DFT results

DFT (r2SCAN) gives tetragonal La2Ni3IrSi4 (No. 99) a ΔEf of -0.83 eV/atom.
DFT (r2SCAN) predicts that tetragonal Hg2CdF6 (No. 136) has a V/N of 16.2 Å3/atom.
DFT (r2SCAN) predicts that tetragonal Sc2FeRu4RhB2 (No. 127) has an electric field gradient Vzz at Ru of 3.70 ×10²¹ V/m², a Ru-site field-gradient asymmetry parameter of 0.14, an absolute value of the nuclear quadrupole coupling constant of ruthenium of 41.1 MHz, a maximum ruthenium nuclear quadrupole resonance (NQR) frequency of 12.3 MHz, an electric field gradient Vzz at Rh of -10.5 ×10²¹ V/m² and a Rh-site field-gradient asymmetry parameter of 0.31.
DFT (r2SCAN) predicts that tetragonal Ni9AlSi2 (No. 123) has a nearest-neighbour Ni–Si distance of 2.42 angstrom, a dNN(Ni–Ni) of 2.44 angstrom and a nearest-neighbour Ni–Al distance of 2.46 angstrom.